Calculated properties

Crystal	Space group	Case	Functional	Incompressibility [GPa]
Pd3Cu	P63/mmc	-	PBEsol	195
Ce2Si7	Cmmm	-	r2SCAN	99
CaF2-type PtGa2	-	-	r2SCAN	135
AlO	Imm2, orthorhombic	on the lattice of GaO	CHGNet 0.3.0 (machine-learned potential)	82